First-principles data

r2SCAN meta-GGA run on Sc6AsP2Se3 (C2/m) finished: C44 = 86.0 GPa, C55 = 56.4 GPa, C66 = 51.8 GPa, C15 = 15.2 GPa, C25 = -7.4 GPa, C35 = -5.7 GPa
r2SCAN+rVV10 run on LiGa(NH2)4 (P21/c) finished: C44 = 6.9 GPa, C55 = 7.8 GPa, C66 = 8.9 GPa, C15 = -4.3 GPa, C25 = 0.5 GPa, C35 = 1.8 GPa
r2SCAN meta-GGA run on VRh5 (Cmmm) finished: C44 = 191 GPa, C55 = 207 GPa, C66 = 193 GPa
r2SCAN meta-GGA run on Zr6ZnTe2 (P-62m) finished: C11 = 197 GPa, C12 = 88.6 GPa, C13 = 76.7 GPa, C33 = 164 GPa, C44 = 59.5 GPa
r2SCAN meta-GGA run on La5Al (C2/m) finished: C44 = 24.3 GPa, C55 = 16.4 GPa, C66 = 22.0 GPa, C15 = -5.4 GPa, C25 = -3.0 GPa, C35 = 7.5 GPa
r2SCAN meta-GGA run on SrPd2Ag3 (P6/mmm) finished: C11 = 128 GPa, C12 = 63.0 GPa, C13 = 64.5 GPa, C33 = 171 GPa, C44 = 38.5 GPa
r2SCAN+rVV10 run on SrLa5Se8 (I-4) finished: C11 = 119 GPa, C12 = 37.1 GPa, C13 = 41.0 GPa, C33 = 120 GPa, C44 = 29.3 GPa, C66 = 26.3 GPa
r2SCAN+rVV10 run on NaCl-type HoPo finished: C11 = 161 GPa, C12 = 14.4 GPa, C44 = 0.4 GPa